First-principles data

| Compound | Symmetry | Method | min. S–1NN distance [Å] | Longest center-to-vertex distance in the S coordination polyhedron [Å] |
|---|---|---|---|---|
| In2S3 | Cc | DFT-HSE06 | 2.442 | 2.748 |